Simulation summary

When As_O in BiC3CoO3 (I41/amd, tetragonal) is calculated with the study of a defect (r²SCAN+rVV10, along one configuration coordinate), the full width at half-maximum (FWHM) of the defect-related PL band at 300 K is 0.33 eV and the Huang-Rhys factor of the defect is 2.7.

When CaGaGeSr (Amm2, orthorhombic) is calculated with DFT (r2SCAN), the V_zz(Ge) is -5.54 ×10²¹ V/m², the asymmetry parameter of the electric field gradient at Ge is 0.29, the magnitude of C_Q(Ge) is 26.3 MHz and the highest NQR transition frequency for Ge is 4.35 MHz.

We ran r²SCAN with spin–orbit coupling on positive charge carriers (holes) in C3In2N6 (R-3c, rhombohedral) and found that its absolute Seebeck coefficient S(T = 300 K) at doping level N = 1e+18 cm⁻³ is 721 μV K⁻¹, its absolute Seebeck coefficient S(T = 300 K) at doping level N = 1e+19 cm⁻³ is 522 μV K⁻¹, its absolute Seebeck coefficient S(T = 300 K) at doping level N = 1e+20 cm⁻³ is 324 μV K⁻¹ and its absolute Seebeck coefficient S(T = 300 K) at doping level N = 1e+21 cm⁻³ is 134 μV K⁻¹.

We ran r²SCAN+rVV10 with HSE06 band edges on hexagonal Ti2AlC(0001)/tetragonal MgSiAs2(110) (remark: this method failed a lab check: a barrier's change between two metals on one substrate) and found that its Schottky barrier Φ_n is 0.45 eV and its Schottky barrier Φ_p is 1.30 eV.

We ran r²SCAN+rVV10 on K2PaS4Tl (P2/m, monoclinic) and found that its K 3p PDOS per atom integrated over occupied states is 6.0, its occupied K 3p band center relative to the valence band maximum is -13.70 eV, its Tl 6s PDOS per atom integrated over occupied states is 1.9, its occupied Tl 6s band center relative to the valence band maximum is -3.79 eV, its Tl 6p PDOS per atom integrated over occupied states is 1.0 and its Pa 6d PDOS per atom integrated over occupied states is 2.7.

We ran r²SCAN with HSE06 band edges on Y_i in tetragonal yttrium oxide fluoride and found that its emission bandwidth at 300 K for hole capture by a center of charge +2 is 0.62 eV.

We ran DFT (PBEsol) on SnSi2C (R3m) and found that its V/N is 17.9 Å³ per atom.

We ran DFT (r2SCAN) on InO8Rh3Sr2 (R3m, rhombohedral) (300 K) and found that its κ_L along a is 3.2 W/m·K, its lattice thermal conductivity along [010] is 3.2 W/m·K and its LTC along the c-axis is 1.3 W/m·K.